Calculated properties

C12H7FO3 in No. 2 | r²SCAN+rVV10 shifted to the HSE06 gap | long-wavelength refractive index: 1.88 | electronic contribution to the dielectric constant: 3.54 | n at 589 nm: 1.97 | long-wavelength birefringence: 0.634 | Δn at 589 nm: 0.777 | ν_d: 12
SrMn(PO4)2 in No. 2 | r²SCAN+U shifted to the HSE06 gap | long-wavelength refractive index: 1.91 | electronic contribution to the dielectric constant: 3.66 | n at 589 nm: 2.05 | long-wavelength birefringence: 0.195 | Δn at 589 nm: 0.263 | photon energy at which the direct absorption coefficient reaches 1 μm⁻¹: 2.38 eV
C7H14ClN10O6Pr in No. 2 | r²SCAN+rVV10 shifted to the HSE06 gap | long-wavelength refractive index: 1.70 | electronic contribution to the dielectric constant: 2.89 | n at 589 nm: 1.72 | long-wavelength birefringence: 0.198 | Δn at 589 nm: 0.213 | ν_d: 43
SrCoN3 in No. 12 | r²SCAN shifted to the HSE06 gap | long-wavelength refractive index: 2.50 | electronic contribution to the dielectric constant: 6.27 | n at 589 nm: 3.11 | long-wavelength birefringence: 1.383 | Δn at 589 nm: 1.827 | photon energy at which the direct absorption coefficient reaches 1 μm⁻¹: 2.04 eV
CsTlTiF6 in No. 149 | r²SCAN shifted to the HSE06 gap | long-wavelength refractive index: 1.55 | electronic contribution to the dielectric constant: 2.41 | n at 589 nm: 1.58 | long-wavelength birefringence: 0.034 | Δn at 589 nm: 0.038 | ν_d: 36
Rb3K2InBr6 in No. 12 | r²SCAN+rVV10 shifted to the HSE06 gap | long-wavelength refractive index: 1.73 | electronic contribution to the dielectric constant: 2.98 | n at 589 nm: 1.77 | long-wavelength birefringence: 0.006 | Δn at 589 nm: 0.005 | ν_d: 22
C15H9BrCl2O in No. 2 | r²SCAN+rVV10 shifted to the HSE06 gap | long-wavelength refractive index: 1.96 | electronic contribution to the dielectric constant: 3.83 | n at 589 nm: 2.10 | long-wavelength birefringence: 0.686 | Δn at 589 nm: 0.930 | photon energy at which the direct absorption coefficient reaches 1 μm⁻¹: 3.02 eV
SrBiFeO4 in No. 11 | r²SCAN+U shifted to the HSE06 gap | long-wavelength refractive index: 2.00 | electronic contribution to the dielectric constant: 3.99 | n at 589 nm: 2.06 | long-wavelength birefringence: 0.063 | Δn at 589 nm: 0.069 | ν_d: 20
RbKTeSe4 in No. 8 | r²SCAN+rVV10 shifted to the HSE06 gap | long-wavelength refractive index: 2.81 | electronic contribution to the dielectric constant: 7.91 | n at 589 nm: 3.47 | long-wavelength birefringence: 0.430 | Δn at 589 nm: 0.551 | photon energy at which the direct absorption coefficient reaches 1 μm⁻¹: 1.73 eV
LiTlBi2O6 in No. 146 | r²SCAN shifted to the HSE06 gap | long-wavelength refractive index: 2.53 | electronic contribution to the dielectric constant: 6.39 | n at 589 nm: 3.37 | long-wavelength birefringence: 0.046 | Δn at 589 nm: 0.010 | photon energy at which the direct absorption coefficient reaches 1 μm⁻¹: 1.96 eV
CsNaYCl5 in C2/c | r²SCAN+rVV10 shifted to the HSE06 gap | long-wavelength refractive index: 1.62 | electronic contribution to the dielectric constant: 2.63 | n at 589 nm: 1.64 | long-wavelength birefringence: 0.020 | Δn at 589 nm: 0.022 | ν_d: 43
Zn2PAt in I-42d | r²SCAN shifted to the HSE06 gap+SOC | long-wavelength refractive index: 2.73 | electronic contribution to the dielectric constant: 7.47 | n at 589 nm: 3.06 | long-wavelength birefringence: 0.068 | Δn at 589 nm: 0.108 | photon energy at which the direct absorption coefficient reaches 1 μm⁻¹: 1.86 eV
InGeF7 in No. 4 | r²SCAN shifted to the HSE06 gap | long-wavelength refractive index: 1.49 | electronic contribution to the dielectric constant: 2.21 | n at 589 nm: 1.49 | long-wavelength birefringence: 0.013 | Δn at 589 nm: 0.014 | ν_d: 79
Ag2PbCuF8 in P-1 | r²SCAN shifted to the HSE06 gap | long-wavelength refractive index: 2.27 | electronic contribution to the dielectric constant: 5.15 | long-wavelength birefringence: 1.062 | Δn at 589 nm: 4.830 | photon energy at which the direct absorption coefficient reaches 1 μm⁻¹: 1.96 eV
lanthanum(III) selenide in No. 164 | r²SCAN+rVV10 shifted to the HSE06 gap | long-wavelength refractive index: 2.66 | electronic contribution to the dielectric constant: 7.07 | n at 589 nm: 2.92 | long-wavelength birefringence: 0.042 | Δn at 589 nm: 0.034 | photon energy at which the direct absorption coefficient reaches 1 μm⁻¹: 2.63 eV
KGdO2 in P63/mmc | r²SCAN shifted to the HSE06 gap | long-wavelength refractive index: 1.84 | electronic contribution to the dielectric constant: 3.40 | n at 589 nm: 1.88 | long-wavelength birefringence: 0.084 | Δn at 589 nm: 0.092 | ν_d: 39
Cs2Na2B10O17 in No. 15 | r²SCAN shifted to the HSE06 gap | long-wavelength refractive index: 1.55 | electronic contribution to the dielectric constant: 2.42 | n at 589 nm: 1.57 | long-wavelength birefringence: 0.057 | Δn at 589 nm: 0.059 | ν_d: 79
RaNH in I4mm | r²SCAN shifted to the HSE06 gap | long-wavelength refractive index: 2.11 | electronic contribution to the dielectric constant: 4.46 | n at 589 nm: 2.24 | long-wavelength birefringence: 0.078 | Δn at 589 nm: 0.170 | photon energy at which the direct absorption coefficient reaches 1 μm⁻¹: 2.44 eV
Na2TlSbBr6 in No. 146 | r²SCAN+rVV10 shifted to the HSE06 gap | long-wavelength refractive index: 2.09 | electronic contribution to the dielectric constant: 4.35 | n at 589 nm: 2.22 | long-wavelength birefringence: 0.002 | Δn at 589 nm: 0.005 | ν_d: 10
Cs2LiAlAs2 in Ibam | r²SCAN+rVV10 shifted to the HSE06 gap | long-wavelength refractive index: 2.57 | electronic contribution to the dielectric constant: 6.60 | n at 589 nm: 2.87 | long-wavelength birefringence: 0.120 | Δn at 589 nm: 0.208 | photon energy at which the direct absorption coefficient reaches 1 μm⁻¹: 2.35 eV
CsBaCuBr4 in No. 11 | r²SCAN+rVV10 shifted to the HSE06 gap | long-wavelength refractive index: 1.83 | electronic contribution to the dielectric constant: 3.35 | n at 589 nm: 1.87 | long-wavelength birefringence: 0.044 | Δn at 589 nm: 0.048 | ν_d: 32
C3H6Cl4N3O2P3 in No. 36 | r²SCAN+rVV10 shifted to the HSE06 gap | long-wavelength refractive index: 1.67 | electronic contribution to the dielectric constant: 2.80 | n at 589 nm: 1.69 | long-wavelength birefringence: 0.020 | Δn at 589 nm: 0.022 | ν_d: 53
NaGdPo2 in No. 166 | r²SCAN+rVV10 shifted to the HSE06 gap | long-wavelength refractive index: 2.85 | electronic contribution to the dielectric constant: 8.11 | n at 589 nm: 3.53 | long-wavelength birefringence: 0.224 | Δn at 589 nm: 0.569 | photon energy at which the direct absorption coefficient reaches 1 μm⁻¹: 1.81 eV
huntite-type neodymium gallium borate | r²SCAN shifted to the HSE06 gap | long-wavelength refractive index: 1.78 | electronic contribution to the dielectric constant: 3.17 | n at 589 nm: 1.80 | long-wavelength birefringence: 0.062 | Δn at 589 nm: 0.064 | ν_d: 66
RbBaNbSe4 in No. 11 | r²SCAN+rVV10 shifted to the HSE06 gap | long-wavelength refractive index: 2.34 | electronic contribution to the dielectric constant: 5.48 | n at 589 nm: 2.57 | long-wavelength birefringence: 0.088 | Δn at 589 nm: 0.135 | photon energy at which the direct absorption coefficient reaches 1 μm⁻¹: 2.79 eV
C9H8N2 in No. 7 | r²SCAN+rVV10 shifted to the HSE06 gap | long-wavelength refractive index: 1.78 | electronic contribution to the dielectric constant: 3.17 | n at 589 nm: 1.84 | long-wavelength birefringence: 0.292 | Δn at 589 nm: 0.341 | ν_d: 17
RaVS3 in No. 36 | r²SCAN shifted to the HSE06 gap | long-wavelength refractive index: 2.63 | electronic contribution to the dielectric constant: 6.92 | n at 589 nm: 3.25 | long-wavelength birefringence: 0.259 | Δn at 589 nm: 0.700 | photon energy at which the direct absorption coefficient reaches 1 μm⁻¹: 2.00 eV
strontium magnesium fluoride in No. 14 | r²SCAN shifted to the HSE06 gap | long-wavelength refractive index: 1.43 | electronic contribution to the dielectric constant: 2.06 | n at 589 nm: 1.44 | long-wavelength birefringence: 0.013 | Δn at 589 nm: 0.014 | ν_d: 110
NaCr2ThO8 in No. 119 | r²SCAN+U shifted to the HSE06 gap | long-wavelength refractive index: 2.12 | electronic contribution to the dielectric constant: 4.50 | n at 589 nm: 2.37 | long-wavelength birefringence: 0.068 | Δn at 589 nm: 0.031 | photon energy at which the direct absorption coefficient reaches 1 μm⁻¹: 2.32 eV
C16H18N4O2 in P-1 | r²SCAN+rVV10 shifted to the HSE06 gap | long-wavelength refractive index: 1.75 | electronic contribution to the dielectric constant: 3.07 | n at 589 nm: 1.79 | long-wavelength birefringence: 0.318 | Δn at 589 nm: 0.353 | ν_d: 29
Na2CoAuH6 in No. 164 | r²SCAN shifted to the HSE06 gap | long-wavelength refractive index: 2.13 | electronic contribution to the dielectric constant: 4.55 | n at 589 nm: 2.29 | long-wavelength birefringence: 0.598 | Δn at 589 nm: 0.794 | photon energy at which the direct absorption coefficient reaches 1 μm⁻¹: 2.73 eV
HgGaAlTe2Se2 in No. 5 | r²SCAN+rVV10 shifted to the HSE06 gap | long-wavelength refractive index: 2.83 | electronic contribution to the dielectric constant: 8.00 | n at 589 nm: 3.29 | long-wavelength birefringence: 0.144 | Δn at 589 nm: 0.357 | photon energy at which the direct absorption coefficient reaches 1 μm⁻¹: 1.78 eV